Within PBEsol, monoclinic magnesium niobium oxide Mg3Nb2O8 (C2/m) is found to have a total (electronic + ionic) dielectric constant of 8.7.

MgZrN2 (R-3m) was studied in PBEsol, where its total (electronic + ionic) dielectric constant equals 47.9.

Within r2SCAN, monoclinic Cu2SiS3 (Cc) is found to have a total (electronic + ionic) dielectric constant of 9.7.

monoclinic Ge2P2S6 (Pc) was studied in r²SCAN and r²SCAN+rVV10, where its total (electronic + ionic) dielectric constant equals 13.4.